DFT results

- BiY3O6 in R-3, no. 148: r2SCAN calculated smallest direct gap including spin–orbit coupling (SOC) 2.73 eV
- VTi2Na3Te6 in C2/m, no. 12: r2SCAN+rVV10 site-projected magnetic moment of Ti 0.68 μB, site-projected magnetic moment of V 2.44 μB
- ScHBrCl in P63mc: r2SCAN+rVV10 rms displacement of Sc along c at 298 K 0.106 Å, u_rms,⊥c(Sc, 298 K) 0.079 Å, rms displacement of H along c at 298 K 0.163 Å, u_rms,⊥c(H, 298 K) 0.133 Å, rms displacement of Br along c at 298 K 0.105 Å, u_rms,⊥c(Br, 298 K) 0.093 Å
- Bi5Pd2Sr4 in P2/m, no. 10: r2SCAN+rVV10 total DOS at the Fermi energy calculated with SOC 0.38 per eV per atom
- CdLiK2Cl5 in Cmc21, no. 36: HSE06 calculated direct band gap 5.17 eV, calculated energy gap including spin-orbit interaction 5.16 eV
- BaNi3V2O8(OH)2 in R-3m: r2SCAN+U shifted to the HSE06 gap refractive index in the long-wavelength limit 2.01, high-frequency dielectric constant ε∞ 4.03, optical constant n at 589 nm 2.06, birefringence Δn at long wavelengths 0.051, birefringence Δn at 589 nm 0.049, Abbe no. 24
- ZnZrHf in I4mm, no. 107: r2SCAN (remark: metallic, and in good metals electrons carry most of the heat) B/G ratio 1.94, P-wave velocity VP 4.51 km/s, shear wave velocity 2.49 km/s, average sound speed v_avg 2.77 km/s, Debye characteristic temperature 304 K, minimum lattice thermal conductivity 0.72 W/(m K)
- B3 BeTe: BEEF-vdW unit-cell parameter a 5.688 Å [experiment: a = 5.626 Å (sphalerite, 298 K)]
- VZnInF6(11-20) slab in P312, no. 149, 5.3 Å thick film: PBEsol surface energy 0.28 J m⁻²
- PdSbS in Pca21, no. 29: r2SCAN imaginary part of the interband dielectric function at 3 eV 17, imaginary part of the interband dielectric function at 5 eV 6.8
- Y6N5 in C2/m, no. 12: r2SCAN B0 138 GPa
- Ta3Nb2W4 in C2/m: r2SCAN unscreened Drude plasma frequency ħω_p 6.51 eV, minimum Drude plasma frequency over polarization directions 5.76 eV, energy of the lowest-lying plasmon 23.66 eV, plasmonic figure of merit −ε′/ε″ at 633 nm 0.08, total solar absorptance of an opaque surface 35 %, daylight transmission at 10 nm thickness 21 %
- Zr2IrRu3 in R-3m: r2SCAN (remark: doubtful: the average over energy may be far from the value at the Fermi level itself, and can even change the other way) average DOS within approximately ±0.2 eV of the Fermi level 1.066 states/eV per atom
- Al3Zn4Y2 in Cmce, no. 64: r2SCAN PDOS(EF) of yttrium 4d orbitals per eV per atom of Y 1.11, PDOS(EF) of zinc 3d orbitals per eV per atom of Zn 0.014, PDOS(EF) of aluminum 3p orbitals per eV per atom of Al 0.30
- PtMn3N antiperovskite: PBEsol (remark: not the ground state) net magnetization 1.47 Bohr magnetons per atom
- BaNi(SO4)2 in C2/m, at 300 K: r2SCAN+U median velocity of the phonons responsible for heat conduction 2.2 km/s
- Au2YLaSi2 in P-3m1, no. 164: r2SCAN single-crystal elastic constant C11 203 GPa, single-crystal elastic constant C12 74.4 GPa, single-crystal elastic constant C13 68.8 GPa, single-crystal elastic constant C33 114 GPa, single-crystal elastic constant C44 49.4 GPa, single-crystal elastic constant C14 6.8 GPa
- Ga3Ta5 in I4/mcm, no. 140: r2SCAN atomic volume 16.6 Å³ per atom
- ZrHfO4 in Pc, no. 7, yttrium-for-zirconium substitution neighboring a titanium-for-hafnium substitution, ordered alloy: r2SCAN binding energy of the complex (energy released on pairing) for Ti_Hf^0 + Y_Zr^0 → (Ti_Hf-Y_Zr)^0 0.20 eV, binding energy of the complex (energy released on pairing) for Ti_Hf^0 + Y_Zr^-1 → (Ti_Hf-Y_Zr)^-1 0.12 eV, binding energy of the complex (energy released on pairing) for Ti_Hf^-1 + Y_Zr^-1 → (Ti_Hf-Y_Zr)^-2 -0.06 eV, binding energy of the complex (energy released on pairing) for Ti_Hf^-2 + Y_Zr^-1 → (Ti_Hf-Y_Zr)^-3 -0.26 eV
- TiPO4F in C2/c, no. 15, 600 K: r2SCAN median vg of heat-carrying phonons along the κ_max direction 3.3 km/s, τ_median of heat carriers along the axis of largest κ 2.0 ps
- RbTlSnBr4 in I4mm: r2SCAN+rVV10 energy above hull (E_hull) 91 meV per atom, atomization energy per atom 2.93 eV/atom, crystallographic density Dx 4.43 g/cm³, SOC-corrected formation energy -1.106 eV/atom
- antifluorite K2O, 300 K: r2SCAN heat-carrier mean free path (median) 10 nm, median velocity of the phonons responsible for heat conduction 2.9 km/s, τ_median of heat-conducting phonons 3.2 ps
- Hg2BeTe3 in Cmc21, As on Te's site: a hydrogen-like model (on r2SCAN+rVV10's band mass) (remark: a hydrogen-like estimate) acceptor ionization energy ΔEA from the valence band edge 0.02 eV, depth of the deepest CTL from the closest band edge 0.02 eV
- Cu5NiLa2 in Cmcm, no. 63: r2SCAN unscreened Drude plasma frequency ħω_p 3.38 eV, minimum Drude plasma frequency over polarization directions 2.22 eV, energy of the lowest-lying plasmon 11.92 eV, plasmonic figure of merit −ε′/ε″ at 633 nm 0.38, total solar absorptance of an opaque surface 36 %, daylight transmission at 10 nm thickness 27 %